{"formula": "BaPdO(AsO4)", "sg": "C2/c", "xc": "r²SCAN shifted to the HSE06 gap", "refractive index extrapolated to infinite wavelength": 2.94, "high-frequency relative permittivity": 8.63, "long-wavelength Δn": 2.485, "optical anisotropy Δn (589 nm)": 1.080, "threshold energy for direct absorption of 1 per micrometer [eV]": 1.49, "calculated absorption onset relative to the band gap [eV]": 0.00}
{"formula": "ErSb₂O₄Cl", "sg": "P4/mmm", "xc": "r²SCAN shifted to the HSE06 gap", "refractive index extrapolated to infinite wavelength": 2.30, "high-frequency relative permittivity": 5.29, "refractive index at 589 nm": 2.42, "long-wavelength Δn": 0.098, "optical anisotropy Δn (589 nm)": 0.058, "threshold energy for direct absorption of 1 per micrometer [eV]": 2.50}
{"formula": "GeAs₂Te₄", "sg": "R3̄m", "xc": "r²SCAN+rVV10 shifted to the HSE06 gap", "refractive index extrapolated to infinite wavelength": 7.83, "high-frequency relative permittivity": 61.4, "refractive index at 589 nm": 4.67, "long-wavelength Δn": 0.691, "optical anisotropy Δn (589 nm)": 0.784, "threshold energy for direct absorption of 1 per micrometer [eV]": 0.67}
{"formula": "TiSnO₄ (titanium tin oxide)", "sg": "I4₁md", "xc": "r²SCAN shifted to the HSE06 gap", "refractive index extrapolated to infinite wavelength": 2.17, "high-frequency relative permittivity": 4.73, "refractive index at 589 nm": 2.25, "long-wavelength Δn": 0.144, "optical anisotropy Δn (589 nm)": 0.152, "Abbe number": 22}
{"formula": "Li₃Sr₂NbN₄ (lithium strontium niobium nitride)", "sg": "Pnnm", "xc": "r²SCAN shifted to the HSE06 gap", "refractive index extrapolated to infinite wavelength": 2.30, "high-frequency relative permittivity": 5.29, "refractive index at 589 nm": 2.42, "long-wavelength Δn": 0.071, "optical anisotropy Δn (589 nm)": 0.096, "Abbe number": 15}
{"formula": "ScNb(PO4)2(SO4)", "sg": "Cc", "xc": "r²SCAN shifted to the HSE06 gap", "refractive index extrapolated to infinite wavelength": 1.73, "high-frequency relative permittivity": 2.98, "refractive index at 589 nm": 1.76, "long-wavelength Δn": 0.026, "optical anisotropy Δn (589 nm)": 0.032, "Abbe number": 25}
{"formula": "Cs4Ti3S14", "sg": "C2/c", "xc": "r²SCAN+rVV10 shifted to the HSE06 gap", "refractive index extrapolated to infinite wavelength": 2.35, "high-frequency relative permittivity": 5.50, "refractive index at 589 nm": 2.61, "long-wavelength Δn": 0.219, "optical anisotropy Δn (589 nm)": 0.491, "threshold energy for direct absorption of 1 per micrometer [eV]": 2.28}
{"formula": "SrYb₂O₄ (strontium ytterbium oxide)", "sg": "Pnma", "xc": "r²SCAN shifted to the HSE06 gap", "refractive index extrapolated to infinite wavelength": 1.84, "high-frequency relative permittivity": 3.38, "refractive index at 589 nm": 1.86, "long-wavelength Δn": 0.032, "optical anisotropy Δn (589 nm)": 0.033, "Abbe number": 56}
{"formula": "SiPF", "sg": "R3m", "xc": "r²SCAN+rVV10 shifted to the HSE06 gap", "refractive index extrapolated to infinite wavelength": 2.24, "high-frequency relative permittivity": 5.03, "refractive index at 589 nm": 2.35, "long-wavelength Δn": 0.572, "optical anisotropy Δn (589 nm)": 0.677, "Abbe number": 16}
{"formula": "LaVO₄ (lanthanum vanadium oxide)", "sg": "P4/nbm", "xc": "r²SCAN shifted to the HSE06 gap", "refractive index extrapolated to infinite wavelength": 2.15, "high-frequency relative permittivity": 4.61, "refractive index at 589 nm": 2.21, "long-wavelength Δn": 0.104, "optical anisotropy Δn (589 nm)": 0.117, "Abbe number": 24}
{"formula": "Tl₃PmEr₂Se₆ (thallium promethium erbium selenide)", "sg": "C2/m", "xc": "r²SCAN+rVV10 shifted to the HSE06 gap", "refractive index extrapolated to infinite wavelength": 2.74, "high-frequency relative permittivity": 7.51, "refractive index at 589 nm": 3.00, "long-wavelength Δn": 0.088, "optical anisotropy Δn (589 nm)": 0.115, "threshold energy for direct absorption of 1 per micrometer [eV]": 2.81}
{"formula": "LaGd₃S₆ (lanthanum gadolinium sulfide)", "sg": "P2₁/m", "xc": "r²SCAN shifted to the HSE06 gap", "refractive index extrapolated to infinite wavelength": 2.51, "high-frequency relative permittivity": 6.29, "refractive index at 589 nm": 2.69, "long-wavelength Δn": 0.027, "optical anisotropy Δn (589 nm)": 0.033, "threshold energy for direct absorption of 1 per micrometer [eV]": 2.56}
{"formula": "KMgIrH₆ (potassium magnesium iridium hydride)", "sg": "P312", "xc": "r²SCAN shifted to the HSE06 gap", "refractive index extrapolated to infinite wavelength": 1.81, "high-frequency relative permittivity": 3.28, "refractive index at 589 nm": 1.85, "long-wavelength Δn": 0.056, "optical anisotropy Δn (589 nm)": 0.064, "Abbe number": 31}
{"formula": "Na₂RuO₃ (sodium ruthenium oxide)", "sg": "C2/m", "xc": "r²SCAN shifted to the HSE06 gap", "refractive index extrapolated to infinite wavelength": 2.39, "high-frequency relative permittivity": 5.72, "refractive index at 589 nm": 3.32, "long-wavelength Δn": 0.733, "optical anisotropy Δn (589 nm)": 2.402, "threshold energy for direct absorption of 1 per micrometer [eV]": 2.21}
{"formula": "C10H4Cl5NO2S", "sg": "P-1", "xc": "r²SCAN+rVV10 shifted to the HSE06 gap", "refractive index extrapolated to infinite wavelength": 1.87, "high-frequency relative permittivity": 3.50, "refractive index at 589 nm": 1.95, "long-wavelength Δn": 0.284, "optical anisotropy Δn (589 nm)": 0.372, "Abbe number": 14}
{"formula": "CrUI₆ (chromium uranium iodide)", "sg": "C2/m", "xc": "r²SCAN+U+rVV10 shifted to the HSE06 gap", "refractive index extrapolated to infinite wavelength": 2.29, "high-frequency relative permittivity": 5.23, "refractive index at 589 nm": 2.02, "long-wavelength Δn": 0.518, "optical anisotropy Δn (589 nm)": 0.886, "threshold energy for direct absorption of 1 per micrometer [eV]": 1.60}
{"formula": "HgTl₂Te (mercury thallium telluride)", "sg": "R3̄m", "xc": "r²SCAN+rVV10 shifted to the HSE06 gap", "refractive index extrapolated to infinite wavelength": 4.51, "high-frequency relative permittivity": 20.3, "refractive index at 589 nm": 5.63, "long-wavelength Δn": 0.804, "optical anisotropy Δn (589 nm)": 1.017, "threshold energy for direct absorption of 1 per micrometer [eV]": 1.28}
{"formula": "BaSiTe₃", "sg": "P1̄", "xc": "r²SCAN+rVV10 shifted to the HSE06 gap", "refractive index extrapolated to infinite wavelength": 2.80, "high-frequency relative permittivity": 7.82, "refractive index at 589 nm": 3.44, "long-wavelength Δn": 0.253, "optical anisotropy Δn (589 nm)": 0.719, "threshold energy for direct absorption of 1 per micrometer [eV]": 1.76}
{"formula": "Pb₄LaSb₃O₁₃", "sg": "R3m", "xc": "r²SCAN shifted to the HSE06 gap", "refractive index extrapolated to infinite wavelength": 2.18, "high-frequency relative permittivity": 4.74, "refractive index at 589 nm": 2.26, "long-wavelength Δn": 0.008, "optical anisotropy Δn (589 nm)": 0.004, "Abbe number": 17}
{"formula": "Rb₂CuVSe₄ (rubidium copper vanadium selenide)", "sg": "Fddd", "xc": "r²SCAN+rVV10 shifted to the HSE06 gap", "refractive index extrapolated to infinite wavelength": 2.41, "high-frequency relative permittivity": 5.80, "refractive index at 589 nm": 2.89, "long-wavelength Δn": 0.275, "optical anisotropy Δn (589 nm)": 0.505, "threshold energy for direct absorption of 1 per micrometer [eV]": 2.23}
{"formula": "C₁₈H₂₈N₂Si₂", "sg": "P1̄", "xc": "r²SCAN+rVV10 shifted to the HSE06 gap", "refractive index extrapolated to infinite wavelength": 1.74, "high-frequency relative permittivity": 3.04, "refractive index at 589 nm": 1.80, "long-wavelength Δn": 0.351, "optical anisotropy Δn (589 nm)": 0.439, "Abbe number": 16}
{"formula": "Cu₆CrO₈ (copper chromium oxide)", "sg": "Pm3̄", "xc": "r²SCAN+U shifted to the HSE06 gap", "refractive index extrapolated to infinite wavelength": 2.92, "high-frequency relative permittivity": 8.54, "refractive index at 589 nm": 3.47, "threshold energy for direct absorption of 1 per micrometer [eV]": 2.51, "calculated absorption onset relative to the band gap [eV]": 0.06, "threshold energy for direct absorption of 10 per micrometer [eV]": 2.52}
{"formula": "La7ScAl8O24", "sg": "Pm-3m", "xc": "r²SCAN shifted to the HSE06 gap", "refractive index extrapolated to infinite wavelength": 2.05, "high-frequency relative permittivity": 4.20, "refractive index at 589 nm": 2.09, "Abbe number": 35, "threshold energy for direct absorption of 1 per micrometer [eV]": 4.34, "calculated absorption onset relative to the band gap [eV]": 0.21}
{"formula": "YSb3Te6", "sg": "P21/m", "xc": "r²SCAN+rVV10 shifted to the HSE06 gap", "refractive index extrapolated to infinite wavelength": 4.32, "high-frequency relative permittivity": 18.6, "refractive index at 589 nm": 5.00, "long-wavelength Δn": 0.164, "optical anisotropy Δn (589 nm)": 0.490, "threshold energy for direct absorption of 1 per micrometer [eV]": 0.91}